{"compound": "AgAlTe2", "space_group": "I-42d", "system": "F on Te's site, in the growth that favours it most", "method": "r2SCAN+rVV10 with HSE06 band edges", "formation energy in the +1 charge state with the Fermi level at the valence band maximum [eV]": 1.49, "formation energy in the 0 charge state with the Fermi level at the valence band maximum [eV]": 2.95, "formation energy in the -1 charge state with the Fermi level at the valence band maximum [eV]": 3.40, "formation energy in the -2 charge state with the Fermi level at the valence band maximum [eV]": 5.73, "formation energy in the -3 charge state with the Fermi level at the valence band maximum [eV]": 8.41}
{"compound": "trigonal Se", "space_group": "P3121", "system": "Sb on Se's site, in the growth that favours it most", "method": "r2SCAN+rVV10 with HSE06 band edges", "remark": "further charges may be stable", "formation energy in the -1 charge state with the Fermi level at the valence band maximum [eV]": 1.64}
{"compound": "HgBeSe₂", "space_group": "Pna2₁, orthorhombic", "system": "Seᵢ, growth conditions giving the lowest defect formation energy", "method": "r2SCAN with HSE06 band edges", "formation energy in the +2 charge state with the Fermi level at the valence band maximum [eV]": 1.06, "formation energy in the +1 charge state with the Fermi level at the valence band maximum [eV]": 1.44, "formation energy in the 0 charge state with the Fermi level at the valence band maximum [eV]": 1.99, "formation energy in the -1 charge state with the Fermi level at the valence band maximum [eV]": 4.70, "formation energy in the -2 charge state with the Fermi level at the valence band maximum [eV]": 6.38}
{"compound": "ZnInGaO₄", "space_group": "R3m, rhombohedral", "system": "P_Zn, growth conditions giving the lowest defect formation energy", "method": "r2SCAN with HSE06 band edges", "remark": "further charges may be stable", "formation energy in the +3 charge state with the Fermi level at the valence band maximum [eV]": -7.25}
{"compound": "orthorhombic LaRhO₃", "system": "V_O, 8d site (0.2, 0.55, 0.7), growth conditions most favorable to the defect", "method": "r2SCAN with HSE06 band edges", "remark": "further charges may be stable", "formation energy in the 0 charge state with the Fermi level at the valence band maximum [eV]": 1.85, "formation energy in the -1 charge state with the Fermi level at the valence band maximum [eV]": 3.29}
{"compound": "ZnBeGe2N4", "space_group": "I-4", "system": "Al on Be's site, in equilibrium with the phases into which the crystal would decompose", "method": "r2SCAN with HSE06 band edges", "formation energy in the +1 charge state with the Fermi level at the valence band maximum [eV]": -1.79, "formation energy in the 0 charge state with the Fermi level at the valence band maximum [eV]": 2.00}
{"compound": "α-cristobalite GeO₂", "space_group": "P4₁2₁2, tetragonal", "system": "V_O, growth conditions giving the lowest defect formation energy", "method": "r2SCAN with HSE06 band edges", "formation energy in the +1 charge state with the Fermi level at the valence band maximum [eV]": -1.01, "formation energy in the 0 charge state with the Fermi level at the valence band maximum [eV]": 0.66, "formation energy in the -1 charge state with the Fermi level at the valence band maximum [eV]": 6.02, "formation energy in the -2 charge state with the Fermi level at the valence band maximum [eV]": 11.95}
{"compound": "In7GaP8", "space_group": "F-43m", "system": "P vacancy, site 16e at 0.88 0.88 0.88, in the growth that favours it most", "method": "r2SCAN+rVV10 with HSE06 band edges", "formation energy in the +1 charge state with the Fermi level at the valence band maximum [eV]": 1.02, "formation energy in the 0 charge state with the Fermi level at the valence band maximum [eV]": 2.01, "formation energy in the -1 charge state with the Fermi level at the valence band maximum [eV]": 3.04, "formation energy in the -2 charge state with the Fermi level at the valence band maximum [eV]": 4.87}
{"compound": "GeSb₄S₇", "space_group": "P2₁/m, monoclinic", "system": "S_Sb, 2e site, x = 0.84, y = 0.25, z = 0.03, in the growth limit that most favours the defect", "method": "r2SCAN+rVV10 with HSE06 band edges", "formation energy in the +1 charge state with the Fermi level at the valence band maximum [eV]": 1.66, "formation energy in the 0 charge state with the Fermi level at the valence band maximum [eV]": 2.32, "formation energy in the -1 charge state with the Fermi level at the valence band maximum [eV]": 2.76}
{"compound": "Sr₂CrN₃", "space_group": "P1̄, triclinic", "system": "C_N, Wyckoff position 2i (0.31, 0.92, 0.49), at the chemical potential limit that most favours the defect", "method": "r2SCAN with HSE06 band edges", "formation energy in the +1 charge state with the Fermi level at the valence band maximum [eV]": 0.07, "formation energy in the 0 charge state with the Fermi level at the valence band maximum [eV]": 0.54, "formation energy in the -1 charge state with the Fermi level at the valence band maximum [eV]": 1.88}
{"compound": "Bi5Nb3O15", "space_group": "Pnc2", "system": "O vacancy, site 4c at 0.48 0.25 0.36, in the growth that favours it most", "method": "r2SCAN+rVV10 with HSE06 band edges", "remark": "further charges may be stable; The perfect crystal gains by a distortion that a defect or a carrier set off in another calculation, so it is probably unstable at 0 K, and these numbers are for the undistorted form", "formation energy in the +2 charge state with the Fermi level at the valence band maximum [eV]": -3.75}
{"compound": "BiCuW₂O₈", "space_group": "P1̄, triclinic", "system": "V_Bi, growth conditions giving the lowest defect formation energy", "method": "r2SCAN with HSE06 band edges", "remark": "further charges may be stable", "formation energy in the -2 charge state with the Fermi level at the valence band maximum [eV]": 2.52, "formation energy in the -3 charge state with the Fermi level at the valence band maximum [eV]": 3.11}
{"compound": "CsErCdTe₃", "space_group": "Cmcm, orthorhombic", "system": "V_Er, growth conditions giving the lowest defect formation energy", "method": "r2SCAN+rVV10 with HSE06 band edges", "remark": "further charges may be stable", "formation energy in the +1 charge state with the Fermi level at the valence band maximum [eV]": 1.37, "formation energy in the -1 charge state with the Fermi level at the valence band maximum [eV]": 2.37, "formation energy in the -2 charge state with the Fermi level at the valence band maximum [eV]": 3.03, "formation energy in the -3 charge state with the Fermi level at the valence band maximum [eV]": 4.14}
{"compound": "InAsS4", "space_group": "I-4", "system": "Mo on As's site, in the growth that favours it most", "method": "r2SCAN+rVV10 with HSE06 band edges", "formation energy in the +1 charge state with the Fermi level at the valence band maximum [eV]": 0.28, "formation energy in the 0 charge state with the Fermi level at the valence band maximum [eV]": 1.69, "formation energy in the -1 charge state with the Fermi level at the valence band maximum [eV]": 4.13}
{"compound": "3R-MoTe₂", "system": "Teᵢ, growth conditions giving the lowest defect formation energy", "method": "r2SCAN+rVV10 with HSE06 band edges", "remark": "further charges may be stable", "formation energy in the +2 charge state with the Fermi level at the valence band maximum [eV]": 3.42, "formation energy in the +1 charge state with the Fermi level at the valence band maximum [eV]": 3.60, "formation energy in the 0 charge state with the Fermi level at the valence band maximum [eV]": 3.77, "formation energy in the -1 charge state with the Fermi level at the valence band maximum [eV]": 4.86, "formation energy in the -2 charge state with the Fermi level at the valence band maximum [eV]": 6.52}
{"compound": "Li₃TlTiS₄", "space_group": "P4̄3m, cubic", "system": "Tl_Li, growth conditions giving the lowest defect formation energy", "method": "r2SCAN+rVV10 with HSE06 band edges", "remark": "further charges may be stable", "formation energy in the 0 charge state with the Fermi level at the valence band maximum [eV]": 0.31}
{"compound": "xenotime ErPO₄", "system": "N_O, growth conditions giving the lowest defect formation energy", "method": "r2SCAN with HSE06 band edges", "formation energy in the 0 charge state with the Fermi level at the valence band maximum [eV]": 2.24, "formation energy in the -1 charge state with the Fermi level at the valence band maximum [eV]": 5.13}
{"compound": "wolframite-type MgWO₄", "system": "N_O, 4g position, fractional coordinates 0.28, 0.39, 0.06, growth environment where the defect forms most readily", "method": "r2SCAN with HSE06 band edges", "remark": "further charges may be stable", "formation energy in the +3 charge state with the Fermi level at the valence band maximum [eV]": -1.88, "formation energy in the +2 charge state with the Fermi level at the valence band maximum [eV]": -0.20, "formation energy in the +1 charge state with the Fermi level at the valence band maximum [eV]": 1.06, "formation energy in the 0 charge state with the Fermi level at the valence band maximum [eV]": 2.64, "formation energy in the -1 charge state with the Fermi level at the valence band maximum [eV]": 4.87}
{"compound": "Ga₅As₃Se₃", "space_group": "Pmm2, orthorhombic", "system": "N_Se, 2h site at (0.5, 0.35, 0.28), under the most favorable growth conditions for the defect", "method": "r2SCAN+rVV10 with HSE06 band edges", "remark": "further charges may be stable", "formation energy in the +1 charge state with the Fermi level at the valence band maximum [eV]": 2.08, "formation energy in the 0 charge state with the Fermi level at the valence band maximum [eV]": 1.99, "formation energy in the -1 charge state with the Fermi level at the valence band maximum [eV]": 2.48}
{"compound": "BaZn₃Sn₄O₁₂", "space_group": "Im3̄, cubic", "system": "N_O, growth conditions giving the lowest defect formation energy", "method": "r2SCAN with HSE06 band edges", "formation energy in the +2 charge state with the Fermi level at the valence band maximum [eV]": 0.68, "formation energy in the 0 charge state with the Fermi level at the valence band maximum [eV]": 2.84, "formation energy in the -1 charge state with the Fermi level at the valence band maximum [eV]": 4.98}
{"compound": "Cu2HgGeSeS3", "space_group": "Cm", "system": "Mg on Cu's site, in the growth that favours it most", "method": "r2SCAN with HSE06 band edges", "remark": "further charges may be stable", "formation energy in the +1 charge state with the Fermi level at the valence band maximum [eV]": -0.07, "formation energy in the 0 charge state with the Fermi level at the valence band maximum [eV]": 0.87}
{"compound": "Ca₂ZrTiSi₂O₁₀", "space_group": "P1̄, triclinic", "system": "Al_Zr, growth conditions giving the lowest defect formation energy", "method": "r2SCAN with HSE06 band edges", "formation energy in the +1 charge state with the Fermi level at the valence band maximum [eV]": 0.86, "formation energy in the 0 charge state with the Fermi level at the valence band maximum [eV]": 1.84, "formation energy in the -1 charge state with the Fermi level at the valence band maximum [eV]": 3.21}
{"compound": "cubic Sc₂O₃", "system": "Moᵢ, growth conditions giving the lowest defect formation energy", "method": "r2SCAN with HSE06 band edges", "remark": "further charges may be stable", "formation energy in the +6 charge state with the Fermi level at the valence band maximum [eV]": -8.48, "formation energy in the +5 charge state with the Fermi level at the valence band maximum [eV]": -7.54, "formation energy in the +4 charge state with the Fermi level at the valence band maximum [eV]": -6.22, "formation energy in the +3 charge state with the Fermi level at the valence band maximum [eV]": -4.59}
{"compound": "RbZn₄(BO₃)₃", "space_group": "P2/c, monoclinic", "system": "Si_B, 4g position, fractional coordinates 0.19, 0.15, 0.95, growth environment where the defect forms most readily", "method": "r2SCAN with HSE06 band edges", "remark": "further charges may be stable", "formation energy in the +1 charge state with the Fermi level at the valence band maximum [eV]": -1.81, "formation energy in the -1 charge state with the Fermi level at the valence band maximum [eV]": 5.10}